DFT results

1. CoIr14Ga16 [Fm-3m, #225], neutral iridium vacancy: r2SCAN meta-GGA change of the net moment by a vacancy 0.00 μB
2. TlSiF5 [Imm2, #44]: r2SCAN meta-GGA electrons per atom (filled shells, Tl 6s) 2.0, band centre from the valence band top (filled shells, Tl 6s) -1.11 eV, electrons per atom (filled shells, Tl 6p) 0.3, band centre from the valence band top (filled shells, Tl 6p) -3.30 eV, electrons per atom (filled shells, Si 3p) 0.7, band centre from the valence band top (filled shells, Si 3p) -4.82 eV
3. Rb3K3Cd6As4P2 [C2/m]: CAM-B3LYP calculated band gap 3.0 eV
4. KTlCO3(0001) surface [P-3m1, #164], sites: 1: the study of adsorption in the RPA (on RPBE's orbitals and r²SCAN+rVV10's structures) adsorption energy of H2O in the RPA -0.38 eV
5. Zr3Cu4Si6 [I4/mmm, #139]: r2SCAN meta-GGA interband ε2 (3 eV) 16, interband ε2 (5 eV) 11
6. Ba2Au2Sn [Immm, #71]: SevenNet-l3i5 (machine-learned potential) formation energy -0.7 eV per atom
7. Cs3NaMn2I9 [P-3m1, #164]: r²SCAN+U+rVV10 electrons per atom (filled shells, Cs 5p) 6.0, band centre from the Fermi level (filled shells, Cs 5p) -7.50 eV, electrons per atom (filled shells, Mn 3d) 5.3, band centre from the Fermi level (filled shells, Mn 3d) -4.18 eV, electrons per atom (filled shells, I 5p) 5.6, band centre from the Fermi level (filled shells, I 5p) -1.47 eV
8. Ca5Sn3Br [C2/m, #12]: r2SCAN meta-GGA volume 30 Å³ per atom